[r2SCAN] FePTa4 (space group P4/mcc, #124): volume = 15.6 Å³ per atom